Computed values

With r²SCAN+rVV10, we obtain for N17 Ti16 (P-6m2, No. 187) a volume of the unit cell (33 atoms) of 312.2 Å³. Calculations on Cd1 Mg2 Sc3 Ta3 (Fmm2, No. 42) with PET-OMat-S (machine-learned potential) yield a volume of the unit cell of 745.5 Å³ and a number of atoms in the cell of 36. With revPBE, we obtain for Au1 Ni2 Sn1 (Fm-3m, No. 225) a volume of the unit cell (Z = 4) of 239.8 Å³ and a volume per atom of 14.98 Å³. Calculations on Fe5 O6 (P1, No. 1) with r²SCAN+U+rVV10 yield a volume of the unit cell (11 atoms) of 115.8 Å³. With r²SCAN, we obtain for In1 Na1 S4 Zn2 (P-3m1, No. 164) a volume of the unit cell of 163.2 Å³ and a number of atoms in the cell of 8. Calculations on Cu1 Pd5 Ti4 (P4/mmm, No. 123) with r²SCAN yield a volume of the unit cell of 152.1 Å³ and a number of atoms in the cell of 10. With r²SCAN, we obtain for B1 Hg3 N3 (P4/mmm, No. 123) a volume of the unit cell (7 atoms) of 101.1 Å³. With r²SCAN, we obtain for Mg1 Sn1 Te4 Zn2 (I-4, No. 82) a volume of the unit cell (Z = 2) of 539.5 Å³ and a volume per atom of 33.72 Å³. With r²SCAN+D3(BJ), we obtain for Al8 Y1 Zr3 (P3m1, No. 156) a volume of the unit cell of 215.0 Å³ and a number of formula units Z of 1. With PBEsol, we obtain for Au2InBi2 (P63/mmc) a volume of the unit cell (Z = 2) of 256.6 Å³. With PBEsol, we obtain for Cd4 S2 Se1 Te1 (P3m1, No. 156) a volume of the unit cell of 222.9 Å³, a number of atoms in the cell of 8 and a volume per atom of 27.86 Å³. Calculations on Cr2 Hf1 Mo4 Nb1 (P4/mmm, No. 123) with PET-OMat-S (machine-learned potential) yield a volume of the unit cell (Z = 1) of 124.3 Å³ and a volume per atom of 15.54 Å³. Calculations on Bi1 Rb1 Zn1 (P4/nmm, No. 129) with LDA yield a volume of the unit cell of 182.1 Å³ and a number of formula units Z of 2. Calculations on chalcopyrite CuInSe<sub>2</sub> with LDA yield a volume of the unit cell (16 atoms) of 383.4 Å³ and a volume per atom of 23.96 Å³. With PET-MAD-S 1.6 (machine-learned potential), we obtain for As1 Ca2 H1 (P-3m1, No. 164) a volume of the unit cell of 100.6 Å³ and a number of formula units Z of 1. Calculations on Bi1 O4 Ta1 (C2/m, No. 12) with rev-vdW-DF2 yield a volume of the unit cell (Z = 2) of 173.3 Å³ and a volume per atom of 14.44 Å³. With SevenNet-0 (machine-learned potential), we obtain for As1 Ca3 Ge1 (Pm-3m, No. 221) a volume of the unit cell of 168.1 Å³ and a number of atoms in the cell of 5. Calculations on C2 Ta1 W1 (Imm2, No. 44) with HSE06 yield a volume of the unit cell (Z = 4) of 173.1 Å³. Calculations on B3 N1 O3 (P6<sub>3</sub>/m, No. 176) with PBE yield a volume of the unit cell (14 atoms) of 97.44 Å³ and a volume per atom of 6.960 Å³. Calculations on O4 Ru1 Ti1 (Cmmm, No. 65) with MACE-MPA-0 (machine-learned potential) yield a volume of the unit cell of 131.2 Å³ and a number of formula units Z of 2. Calculations on Au1 H4 K3 O4 (Imm2, No. 44) with SevenNet-l3i5 (machine-learned potential) yield a volume of the unit cell of 337.9 Å³, a number of formula units Z of 2 and a volume per atom of 14.08 Å³. Calculations on As3 S1 Te2 (P-3m1, No. 164) with rVV10 yield a volume of the unit cell (Z = 2) of 315.1 Å³. With PET-OMAD-S (machine-learned potential), we obtain for Au4 Cu1 Sn1 (C2/m, No. 12) a volume of the unit cell (12 atoms) of 205.1 Å³. Calculations on Cl7 Sb1 Sn2 (C2/c, No. 15) with r²SCAN+rVV10 yield a volume of the unit cell of 1160 Å³ and a number of formula units Z of 4. Calculations on Ag1 Cu2 Ge1 (Fm-3m, No. 225) with r²SCAN yield a volume of the unit cell of 227.1 Å³ and a number of formula units Z of 4. With r²SCAN, we obtain for Ac1 Ba1 Ge3 (I-42d, No. 122) a volume of the unit cell (Z = 8) of 1220 Å³ and a volume per atom of 30.51 Å³. With r²SCAN+rVV10, we obtain for full-Heusler Fe<sub>2</sub>TiSn a volume of the unit cell (Z = 4) of 218.1 Å³ and a volume per atom of 13.63 Å³. Calculations on wurtz-stannite Cu<sub>2</sub>MgSiSe<sub>4</sub> with r²SCAN+rVV10 yield a volume of the unit cell (Z = 2) of 346.9 Å³. With r²SCAN, we obtain for Cu5 Pt4 (I4/mmm, No. 139) a volume of the unit cell (Z = 2) of 241.8 Å³ and a volume per atom of 13.43 Å³. Calculations on Al1 Ga1 In1 O6 Sc1 (R3, No. 146) with PBE yield a volume of the unit cell (hexagonal axes) of 323.0 Å³ and a number of atoms in the cell of 30. Calculations on As1 Bi1 Hg1 Sn1 (R3m, No. 160) with optB88-vdW yield a volume of the unit cell (hexagonal axes, 12 atoms) of 416.8 Å³. With r²SCAN+rVV10, we obtain for Hf1 S4 Ti1 (P-3m1, No. 164) a volume of the unit cell (24 atoms) of 499.3 Å³ and a volume per atom of 20.80 Å³.